1. Ag2CdF4 in No. 65: r2SCAN shifted to the HSE06 gap refractive index at long wavelengths 1.63, electronic permittivity 2.67, refractive index at 589 nm 1.66, birefringence at long wavelengths 0.028, birefringence at 589 nm 0.034, onset of direct absorption at 1 per μm 3.66 eV
2. TaSbO5 in No. 15: r²SCAN elastic constant (C44) 86.3 GPa, elastic constant (C55) 179 GPa, elastic constant (C66) 73.6 GPa, elastic constant (C15) 177 GPa, elastic constant (C25) -54.5 GPa, elastic constant (C35) -13.7 GPa
3. Ti2CoAg in No. 123: r2SCAN with spin–orbit coupling spin magnetisation 0.39 T
4. Sr3Ir4Sn4 in No. 217: r²SCAN states at the Fermi level per eV per atom of its element (Sr 4d) 0.51, states at the Fermi level per eV per atom of its element (Ir 5d) 0.75, states at the Fermi level per eV per atom of its element (Sn 5s) 0.071, states at the Fermi level per eV per atom of its element (Sn 5p) 0.48
5. GdCuO3 in No. 62: r²SCAN (remark: without LO-TO splitting) highest zone-center phonon frequency 625 cm⁻¹
6. Co3VSe4 in No. 160: HSE computed band gap 1.73 eV
7. V2Se3 in C2/m: rVV10 volume 20.2 Å³ per atom
8. Ca2SnO4 in No. 64: r²SCAN (remark: has imaginary modes; without LO-TO splitting) highest zone-center phonon frequency 753 cm⁻¹
9. MnCo7 in Fm-3m: SevenNet-l3i5 (machine-learned potential) (remark: without LO-TO splitting) highest zone-center phonon frequency 306 cm⁻¹
10. Er4SiTe3 in Cmmm: r2SCAN+rVV10 formation energy -1.42 eV per atom
11. KErW2O8 in C2/c, at 600 K: r²SCAN cubic forces at classical thermal displacements percent of harmonic 20, four phonon percent of heat carrying phonons scattering 18, tunnelling percent of conductivity 33
12. Mg3GeTe in No. 166, (0001) facet: r2SCAN+rVV10 surface energy 0.11 J/m²